HSE06+D3 predicts that monoclinic Hf$_2$Pt$_3$SSe$_9$ (Cm) has a unit cell volume of 682.3 Å³, a number of formula units Z of 2 and a volume per atom of 22.74 Å³.

SevenNet-0 (machine-learned potential) gives rhombohedral BBr$_2$KO$_3$Zn$_2$ (R32) a unit cell volume (hexagonal axes, 27 atoms) of 631.3 Å³.